{"formula": "orthorhombic LiO4YZr", "sg": "Pmc21, No. 26", "xc": "DFT-r2SCAN", "unit cell volume (14 atoms) [Å³]": 160.7}
{"formula": "orthorhombic S5Ta2", "sg": "Pbam, No. 55", "xc": "MACE-MPA-0 (machine-learned potential)", "unit-cell volume [Å³]": 354.1, "number of formula units Z": 2}
{"formula": "Cs4RbKSb2", "sg": "P-6m2", "xc": "DFT-PBEsol", "conventional cell volume [Å³]": 397.8, "number of formula units Z": 1}
{"formula": "rhombohedral Al4As4In3P3", "sg": "R3m, No. 160", "xc": "PET-OMAD-S+D3(BJ) (machine-learned potential)", "unit cell volume (hexagonal axes, Z = 3) [Å³]": 977.7}
{"formula": "rhombohedral ordered GaP0.4Sb0.6", "sg": "R3m, No. 160", "xc": "DFT-r2SCAN", "unit cell volume (hexagonal axes, 30 atoms) [Å³]": 759.2}
{"formula": "antifluorite disodium telluride", "xc": "revPBE", "unit cell volume (Z = 4) [Å³]": 412.2, "volume per atom [Å³]": 34.35}
{"formula": "tetragonal Ir2SnY2", "sg": "P4/mbm, No. 127", "xc": "r²SCAN+rVV10", "volume of the unit cell (10 atoms) [Å³]": 211.6}
{"formula": "monoclinic Cu3HfO4", "sg": "C2/m, No. 12", "xc": "r²SCAN+U", "cell volume V [Å³]": 207.7, "number of formula units Z": 2, "volume per atom [Å³]": 12.98}
{"formula": "tetragonal GaScZn2", "sg": "P4/mmm, No. 123", "xc": "optB86b-vdW", "cell volume [Å³]": 65.98, "number of formula units Z": 1, "volume per atom [Å³]": 16.50}
{"formula": "cubic Laves phase Rh2Y", "xc": "PET-MAD (a learned potential that was trained on r²SCAN), at its own relaxed structure and not DFT's", "unit-cell volume (24 atoms) [Å³]": 424.8, "volume per atom [Å³]": 17.70}
{"formula": "orthorhombic BiFePbSe4", "sg": "Imm2, No. 44", "xc": "DFT-r2SCAN", "cell volume V [Å³]": 379.1, "number of atoms in the cell": 14, "volume per atom [Å³]": 27.08}
{"formula": "trigonal Mn6O", "sg": "P-31m, No. 162", "xc": "CHGNet 0.3.0 (machine-learned potential)", "remark": "doubtful: it relaxed to a cell whose proportions differ from the given one's by over 8%", "unit cell volume (7 atoms) [Å³]": 71.93}
{"formula": "trigonal CuN8S5Zr8", "sg": "P3m1, No. 156", "xc": "DFT-r2SCAN", "cell volume (Z = 2) [Å³]": 653.4}
{"formula": "tetragonal Bi3In4Sb", "sg": "I4mm, No. 107", "xc": "DFT-r2SCAN", "remark": "doubtful: it relaxed to a cell whose proportions differ from the given one's by over 8%", "unit cell volume [Å³]": 500.4, "number of formula units Z": 2}
{"formula": "orthorhombic molybdic anhydride", "sg": "Cmcm, No. 63", "xc": "rev-vdW-DF2", "cell volume V (Z = 4) [Å³]": 203.6, "volume per atom [Å³]": 12.72}
{"formula": "monoclinic HfO7Si2Tl2", "sg": "P21/m, No. 11", "xc": "DFT-r2SCAN", "unit cell volume (Z = 2) [Å³]": 349.4, "volume per atom [Å³]": 14.56}